{"formula": "LaSc₄Ag₅", "sg": "No. 123", "xc": "r²SCAN", "net magnetic moment [μB per formula unit]": 0.00}
{"formula": "Co₂GeS₄", "sg": "No. 121", "xc": "r²SCAN", "magnetic moment [μB per formula unit]": 0.00}
{"formula": "K₂CoNiO₄", "sg": "No. 164", "xc": "rSCAN", "remark": "another spin order may be lower", "magnetic moment per formula unit [μB]": 5.01}
{"formula": "SrCu2GeS4", "sg": "P3221", "xc": "r²SCAN+rVV10", "magnetic moment [μB/formula unit]": 0.00}
{"formula": "PdHf₂O₅", "sg": "No. 2", "xc": "r²SCAN", "net magnetic moment per formula unit [μB]": 0.00}
{"formula": "Cr₃TcRu₅Ge₃", "sg": "No. 156", "xc": "GGA-PBEsol", "remark": "the magnetic order is undecided", "net moment [μB/formula unit]": 0.00}
{"formula": "Cu2MnSiSe4", "sg": "I-42m", "xc": "HSE", "remark": "other calculations of this phase find no net moment", "magnetic moment [μB/formula unit]": 5.00}
{"formula": "perovskite-type Mn₄C", "xc": "r²SCAN", "total spin moment per formula unit [μB]": 12.32}
{"formula": "MnFeGa₂", "sg": "No. 123", "xc": "r²SCAN", "net moment [μB/formula unit]": 0.7}
{"formula": "Sc3MoO6", "sg": "R-3", "xc": "r²SCAN+U", "net moment [μB/formula unit]": 0.00}
{"formula": "Ag₂MnN₂", "sg": "No. 164", "xc": "AM05", "remark": "another spin order may be lower", "net moment [μB/formula unit]": 2.34}
{"formula": "Na2Au", "sg": "Fddd", "xc": "r²SCAN", "magnetic moment per formula unit [μB]": 0.00}